First-principles data

Within r²SCAN, ScFeGa2 in Pnma is found to have a Sc atomic magnetic moment μ(Sc) of -0.11 μ_B and a Fe atomic magnetic moment μ(Fe) of 2.70 μ_B.
Within r²SCAN, LaPd4Si2 in P42/mnm is found to have a width of the photon-energy range with hyperbolic dispersion of 0.00 eV and an average interband ε₂ between 800 and 2500 nm of 40.